Calculated properties

Compound & Space group & System & Method & Remark & Result & experiment \\
\hline
Ra2P2S6 & P21/c & - & r2SCAN+rVV10 & - & effective mass of electrons at an angle of 9° to the crystallographic a axis 0.83 m_e; effective electron mass in the b direction 1.1 m_e; electron effective mass at 9° from c* 1.3 m_e & - \\
ordered PdGa₀.₇₅Al₀.₂₅ & R3 & - & r²SCAN & - & electronic density of states at the Fermi level N(E_F) 0.26 per eV per atom & - \\
F-43m BeSe(110) on Fm-3m Mg2Si(110) & - & - & r2SCAN+rVV10 & - & separation work 0.454 J/m^2; shortest interatomic distance across the interface 2.41 angstrom; potential step due to the interface dipole 0.749 eV & - \\
PrPdPb & P-62m & (0001) surface, ending in Pr3Pd over Pd2Pb3 and, on the other side, ending in Pd2Pb3 over Pr3Pd & r²SCAN & - & average surface energy 1.19 J/m^2; mean direction-averaged surface stress (tensile positive) 0.7 N/m & - \\
ZrSi₂(001) (Cmcm)/GeO₂(101̄0) (P3₁21) & - & - & r2SCAN+rVV10 & - & shortest interatomic distance across the interface 1.68 angstrom; potential step due to the interface dipole -0.32 eV & - \\
ordered Sn₀.₃Si₀.₇ & Imm2 & neutral Sn vacancy (site 2 of 3), 30-atom supercell, Sn-rich conditions & HSE & doubtful: it includes the strain energy of another functional's geometry & formation energy 1.34 eV & - \\
CoMoNbTi (010) surface & Imm2 & d_slab = 8.5 Å & HSE & - & theoretical electronic band gap 0.00 eV & - \\
AuMn₂ & I4/mmm & - & r²SCAN & - & mass density 10.88 g cm⁻³; formation energy with respect to competing phases -74 meV atom⁻¹; cohesive energy 3.64 eV atom⁻¹; N(E_F) 0.24 per eV per atom & - \\
Pb4H6Cl10Si4 & P-1 & -3.6% uniaxial strain along [100] & HSE06+D3(BJ) & - & conduction-band effective mass 0.95 m_e & - \\
R-3c LaCuO3(01-12) on P4/nmm ZrS(001) & - & - & r2SCAN+rVV10 & - & separation work 1.73 J/m^2; shortest interatomic distance across the interface 1.85 angstrom; work function of LaCuO₃ minus that of ZrS 0.21 eV & - \\
BeKAs & Pnma & - & r²SCAN & - & E_hull 0.0 meV atom⁻¹; cohesive energy 3.07 eV atom⁻¹; mass density 2.79 g cm⁻³ & - \\
Au₂AgBa₈ & C2/m & - & r²SCAN & - & ω_p 1.57 eV; v_F,rms 2.10 ×10⁵ m/s; interconnect figure of merit ρλ 44.3 ×10⁻¹⁶ Ω m²; lowest plasma frequency ω_p 1.13 eV; ħω_p (max) 2.15 eV; resistivity × MFP along the best axis 24.9 ×10⁻¹⁶ Ω m² & - \\
CuSi2P3 & Imm2 & at 600 K & r²SCAN & - & κ_L,a 16 W/mK; κ_L along b 12 W/mK; lattice thermal conductivity along the c axis 10 W/mK & - \\
PtGdSi & - & slab cut parallel to the (110) plane, ~7 Å thick, outermost Pt replaced by Pd & GGA-PBEsol & - & mean nearest-neighbor separation 2.559 angstrom; thickness d from the bottommost to the topmost atom 5.692 angstrom; nearest-neighbor distance between a substituted site and the rest of the film 2.331 angstrom & - \\
TaBaKS₄ & P2₁/m & - & HSE & - & theoretical lowest direct bandgap 3.47 eV; theoretical E_g (with SOC) 3.47 eV; theoretical E_g^dir (with SOC) 3.47 eV & - \\
SrN₂O₆ & Fdd2 & - & r²SCAN & - & high-frequency dielectric constant ε_∞ 2.46; ionic permittivity 6.75; refr. index 1.57; birefringence Δn 0.138; below-bandgap Fresnel reflectance 0.049; electronic polarisability 9.43 Å³ per formula unit & SrN2O6 (Pa-3): electronic permittivity 2.46, refractive index 1.588 (single crystal, at 589 nm, 298 K) \\